We ran r²SCAN on Li2Mo3Na5O10 in C2/m, #12 and found that its unit-cell volume (Z = 2) is 416.4 Å³ and its volume per atom is 10.41 Å³.
We ran r²SCAN+rVV10 on AuGaTe2 in I-42d, #122 and found that its unit-cell volume is 474.9 Å³ and its number of atoms in the cell is 16.
When Ni2RuSi4W2 in P3m1, #156 is calculated with SevenNet-0 (machine-learned potential) (remark: doubtful: it relaxed to a cell whose proportions differ from the given one's by over 8%), the unit-cell volume is 133.1 Å³ and the number of atoms in the cell is 9.
When F6GeSr in Fm-3m, #225 is calculated with r²SCAN, the unit-cell volume is 596.9 Å³, the number of atoms in the cell is 32 and the volume per atom is 18.65 Å³.
When CuGa3P2Se2 in P-4m2, #115 is calculated with r²SCAN+rVV10, the unit-cell volume (Z = 1) is 166.2 Å³.
We ran DFT-LDA on antiperovskite BPbSc3 and found that its unit-cell volume (5 atoms) is 95.47 Å³.
When Ti5C4N in Cmcm is calculated with r²SCAN, the unit-cell volume (40 atoms) is 399.6 Å³.
We ran PET-OMat-S (machine-learned potential) on Zr2TiV3N8 in Cm and found that its unit-cell volume (28 atoms) is 280.6 Å³.